DFT results

the Hg₃STe₂(1 0 0) surface (space group Cmc2₁) (20.0-Å-thick slab) was studied in SG4, where its surface ionization energy equals 4.86 eV.